Calculated properties

compound, space group, theory, result
MgPdSn2, "P2_1/m, no. 11", r2SCAN, average Mg Bader charge 1.53 e; average Pd Bader charge -1.32 e; average Sn Bader charge -0.11 e
Nd4Co3O10, "P2_1/c, no. 14", r2SCAN+U, average Nd Bader charge 2.19 e; average Co Bader charge 1.48 e; average O Bader charge -1.32 e
BaPt4Si4, "I4/m, no. 87", r2SCAN, average Ba Bader charge 1.38 e; average Pt Bader charge -1.53 e; average Si Bader charge 1.18 e
ScPt9Sb2, P4/mmm, r2SCAN, average Sc Bader charge 1.74 e; average Pt Bader charge -0.42 e; average Sb Bader charge 1.04 e
zinc tetraphosphide, "P4_12_12, no. 92", r2SCAN, average Zn Bader charge 0.77 e; average P Bader charge -0.19 e
Cu6TaVSe8, "P-4m2, no. 115", r2SCAN, average Cu Bader charge 0.37 e; average Ta Bader charge 1.67 e; average V Bader charge 1.36 e; average Se Bader charge -0.66 e
hcp elemental terbium, -, r2SCAN, average Tb Bader charge 0.00 e
SrYAgS3, P21/m, r2SCAN, average Ag Bader charge 0.22 e; average Sr Bader charge 1.56 e; average Y Bader charge 2.02 e; average S Bader charge -1.27 e
Zr3Ti4, "P6_3/m, no. 176", r2SCAN, average Zr Bader charge 0.07 e; average Ti Bader charge -0.04 e
SrAl2Sb2, "R-3m, no. 166", r2SCAN+rVV10, average Sr Bader charge 1.40 e; average Sb Bader charge -1.91 e
Sc2Ir3Si, "P6_3/mmc, no. 194", r2SCAN, average Sc Bader charge 1.63 e; average Ir Bader charge -1.40 e; average Si Bader charge 0.94 e
TiTa2Te4Se2, "P3m1, no. 156", r2SCAN+rVV10, average Ti Bader charge 1.67 e; average Ta Bader charge 1.28 e; average Te Bader charge -0.63 e; average Se Bader charge -0.87 e